formula & space group & theory & result \\
\hline
CsLiSe & P-6m2 & DFT-r2SCAN & unit cell volume (Z = 1) 92.91 Å³ \\
KSeO4 & P-1 & DFT-r2SCAN & unit cell volume 204.3 Å³; number of atoms in the cell 12 \\
Sn$_{2}$InCuO$_{6}$ & Pmm2, No. 25 & MACE-MPA-0 (machine-learned potential) & unit cell volume 145.9 Å³; number of formula units Z 1 \\
Ir$_{6}$Gd$_{6}$As$_{17}$ & I-43m, No. 217 & PBE+U & unit cell volume (Z = 2) 1219 Å³; volume per atom 21.01 Å³ \\
barium cobalt telluride (BaCoTe3) & P21/c & DFT-r2SCAN & unit cell volume 2526 Å³; number of atoms in the cell 80; volume per atom 31.57 Å³ \\
Pt$_{2}$Fe & I4/mmm, No. 139 & DFT-r2SCAN & unit cell volume 86.21 Å³; number of formula units Z 2; volume per atom 14.37 Å³ \\
Co$_{3}$Ca$_{2}$SrN$_{3}$ & Pmmm, No. 47 & DFT-r2SCAN & unit cell volume 140.2 Å³; number of formula units Z 1 \\
HgCdTe$_{2}$ & P3m1, No. 156 & MACE-MPA-0+D3(BJ) (machine-learned potential) & unit cell volume (4 atoms) 140.6 Å³; volume per atom 35.15 Å³ \\
Cu$_{2}$Ni$_{2}$NbTi & P-3m1, No. 164 & PET-OMat-S (machine-learned potential) & unit cell volume 78.83 Å³; number of formula units Z 1 \\
Be$_{2}$MgScB$_{8}$ & Amm2, No. 38 & DFT-r2SCAN & unit cell volume 202.3 Å³; number of atoms in the cell 24 \\
Bi$_{4}$Cu$_{4}$W$_{7}$O$_{32}$Se & P1, No. 1 & DFT-HSE06 & unit cell volume (Z = 1) 649.0 Å³ \\
AgCu$_{3}$I$_{4}$ & P-43m, No. 215 & DFT-PBE & unit cell volume 243.3 Å³; number of formula units Z 1; volume per atom 30.41 Å³ \\
Ca$_{2}$SiS$_{4}$ & Fddd, No. 70 & DFT-HSE06 & unit cell volume (Z = 8) 1359 Å³ \\
CuAsTe$_{3}$ & Cmc2$_{1}$, No. 36 & DFT-PBEsol & unit cell volume 545.9 Å³; number of formula units Z 4 \\
ReB$_{3}$ & P-3m1, No. 164 & DFT-r2SCAN & unit cell volume 67.20 Å³; number of atoms in the cell 8; volume per atom 8.400 Å³ \\
CdBeGe$_{2}$As$_{4}$ & I-4, No. 82 & DFT-HSE06 & unit cell volume (Z = 2) 358.7 Å³; volume per atom 22.42 Å³ \\